r2SCAN and r2SCAN+rVV10 run on SiNF (space group Pmn21) (remark: signs depend on the cell's orientation) finished: EO coefficient r13 = 0.95 pm/V, EO coefficient r51 = 0.72 pm/V, EO coefficient r23 = 0.12 pm/V, EO coefficient r42 = -0.11 pm/V